compound & symmetry & system & theory & result \\
\hline
L21 MnCu$_{2}$In & - & substitutional magnesium on the manganese site, substituted fraction x = 1/8 & GGA-PBEsol & density of states within about 0.4 eV of the Fermi level 0.381 states/eV per atom; spin polarisation near the Fermi level -19.94 %; largest spin moment on one atom 3.588 μB \\
Mg-La-Ag compound Mg$_{2}$La$_{3}$Ag & P4/mmm & substitutional zinc on the silver site, substituted fraction x = 1/4 & r2SCAN+SOC & density of states within about 0.4 eV of the Fermi level 1.007 states/eV per atom \\
scandium titanium nitride Sc$_{3}$Ti$_{5}$N$_{8}$ & R-3m & substitutional oxygen on the nitrogen site (next to 3 Sc and 3 Ti), 12.5% O doping & GGA-PBEsol & density of states within about 0.4 eV of the Fermi level 0.366 states/eV per atom \\
CaScPt2Ga2 & P-3m1 & - & DFT-LDA & density of states within about 0.4 eV of the Fermi level 0.588 states/eV per atom \\
Sc$_{6}$Se$_{5}$S & P-62m & - & r2SCAN-L & density of states within about 0.4 eV of the Fermi level 0.690 states/eV per atom; energy of mixing from ScS and ScSe in the P63/mmc structure 4.593 meV/atom \\
Sr$_{10}$Si$_{10}$O & C2/m & substitutional calcium on the strontium site (14-fold site), substituted fraction x = 1/20 & rev-vdW-DF2 & density of states within about 0.4 eV of the Fermi level 0.319 states/eV per atom \\
Hf$_{2}$NbCN$_{2}$ & I4mm & - & r²SCAN & density of states within about 0.4 eV of the Fermi level 0.306 states/eV per atom \\
RhPt2Zn4 & I4/mmm & Al substituting for Zn, 6.25% Al & GGA-PBEsol & density of states within about 0.4 eV of the Fermi level 0.291 states/eV per atom \\
Ta-Nb-W-Al compound TaNbWAl$_{9}$ & Fmm2 & - & HSEsol & density of states within about 0.4 eV of the Fermi level 0.248 states/eV per atom \\
Ti$_{3}$CrCN$_{3}$ & R3m & - & GGA-PBEsol & density of states within about 0.4 eV of the Fermi level 0.382 states/eV per atom; spin polarisation near the Fermi level 3.75 %; largest spin moment on one atom 1.989 μB \\